Calculated properties

When Rh5Ni in No. 123 is calculated with DFT-HSE06 (remark: doubtful: it includes the strain energy of another functional's geometry), the energy of formation is 0.05 eV/atom.
When Ca3RuN3 in No. 176 is calculated with DFT-HSE06, the sizes of the largest moments within atomic spheres (Ru) is 0.48 μB and the sizes of the largest moments within atomic spheres (N) is 0.14 μB.
When GaPuO3 in No. 62 is calculated with r2SCAN+U, the net moment is 1.00 μB/atom.
We ran DFT-r2SCAN on Cs2Cd(SeO3)2 in No. 166 (temperature: 300) and found that its lattice thermal conductivity along c at 300 K by the Boltzmann equation in r2SCAN is 0.80 W/(m K).
When Ra2LuTaO6 in No. 225 is calculated with DFT-r2SCAN, the field gradient Vzz (Ra) is 0.00 ×10²¹ V/m², the field gradient Vzz (Lu) is 0.00 ×10²¹ V/m², the field gradient Vzz (Ta) is 0.00 ×10²¹ V/m², the field gradient Vzz (O) is 0.54 ×10²¹ V/m², the field gradient's asymmetry (O) is 0.00 and the quadrupole coupling size (O) is 0.334 MHz.
We ran DFT-r2SCAN on NaAtO2F2 in No. 63 and found that its volume is 15.6 Å³/atom.
When gamma-molybdenum monocarbide (under biaxial strain of +2% in the (0001) plane, other dimensions fixed) is calculated with DFT-PBEsol, the lowest optical phonon at the zone centre (negative if imaginary) is 511.9 cm⁻¹.
We ran r2SCAN with HSE06 band edges on the O_F defect in barium hexafluorogermanate in No. 166 (at the allowed chemical potentials that minimize its formation energy) and found that its formation energy with Fermi level in mid gap is 1.83 eV.
When Pb5MgSe3Te3 in No. 156 is calculated with DFT-HSE06, the density is 7.647 g/cm³, the mean distance to the nearest neighbour is 3.066 Å, the lattice constant a is 4.401 Å, the lattice constant c is 21.75 Å and the mean distance from the Mg site to its 6 nearest neighbours is 2.952 Å.
We ran DFT-r2SCAN on a (010)-oriented Mg(BF4)F surface in No. 15 (outermost layer 2 F, subsurface B) and found that its filled surface states above valence top is 0.71 eV and its tensile surface stress averaged over directions is 0.5 N/m.
When the (001) surface of β-MoGe2 in I4/mmm (slab: large) is calculated with RPBE, the adsorption energy of C by RPBE is 2.29 eV, the adsorption energy of O by RPBE is 0.72 eV and the adsorption energy of C less that of O by RPBE is 1.58 eV.
We ran DFT-r2SCAN on In2Ti3S6 in P-1 and found that its states at the Fermi level per eV per atom of its element (In 5s) is 0.019, its states at the Fermi level per eV per atom of its element (In 5p) is 0.044, its states at the Fermi level per eV per atom of its element (Ti 3d) is 0.85 and its states at the Fermi level per eV per atom of its element (S 3p) is 0.072.
When 2H-silicon carbide is calculated with DFT-r2SCAN, the band gap's slope at 300 K is -0.20 meV/K, the band gap's zero point shift is -190 meV, the band gap's shift at 300 K is -219 meV, the band gap's change from 0 to 300 K is -29 meV and the mean electronic permittivity is 6.60. In the lab, it shows an electronic permittivity of 6.84 (2H, along c).
We ran r2SCAN+rVV10 on HgCdCl2 in No. 166 and found that its electron mass (in the ab plane) is 0.39 m_e and its electron mass (along c) is 0.29 m_e.
When Sc3MgB4N2 in No. 166 is calculated with DFT-r2SCAN, the shear modulus is 148 GPa and the Young's modulus is 351 GPa.
We ran r2SCAN+rVV10 on Pm-3n V3Sb(100) on Pnma Ni3B(001) and found that its work of separation is 4.57 J/m², its shortest distance across is 2.17 Å and its contact potential is -1.29 eV.
When Ge4Se3S in No. 2 is calculated with r2SCAN+D4, the exfoliation energy is 26.6 meV/Å².
We ran DFT-r2SCAN on Ca2SeS in P4/nmm and found that its volume is 24.6 Å³/atom.
When cubic CdS(110)/cubic AlAs(110) is calculated with r2SCAN+rVV10, the valence offset (film less substrate) is -0.91 eV.
We ran r2SCAN+rVV10 on TaHSe in No. 164 and found that its volume is 14.6 Å³/atom.
We ran r2SCAN with HSE06 band edges on the Va_Rb defect in RbIn5S8 in No. 12 (remark: further charges may be stable) and found that its unpaired electrons (charge 0) is 1 and its unpaired electrons (charge -1) is 0.00.
We ran r2SCAN+U on Sr4MnFe3O12 in No. 229 and found that its net moment is 0.75 μB/atom.
We ran DFT-r2SCAN on a (101)-oriented W3MoCr2 surface in No. 123 (11.6 Å thick) and found that its surface energy is 3.74 J/m2.
We ran DFT-r2SCAN on a (010)-oriented CaGa surface in No. 63 (remark: on (010), N next to Ca, H to Ca and Ga) and found that its barrier to splitting adsorbed NH3 in r2SCAN is 0.86 eV, its barrier to splitting gaseous NH3 in r2SCAN is 0.13 eV, its energy of NH3's fragments side by side in r2SCAN is -1.15 eV and its transition-state energy for splitting NH3 in r2SCAN is 0.134 eV.